Formula & Space group & Functional & Result \\
\hline
monoclinic NaMgBO3 & C2/m & DFT (r2SCAN) & volume of the unit cell 237.6 Å³; number of formula units Z 4; volume per atom 9.900 Å³ \\
CuPt-ordered GaAs0.5Sb0.5 & - & DFT (r2SCAN) & unit cell volume (hexagonal axes, 12 atoms) 309.5 Å³ \\
monoclinic PbSm2ZrO7 & P2/c & DFT (r2SCAN) & unit-cell volume (44 atoms) 615.6 Å³; volume per atom 13.99 Å³ \\
La16As2O16Te3Se2 & Immm & r2SCAN+rVV10 & volume of the unit cell (Z = 2) 1709 Å³ \\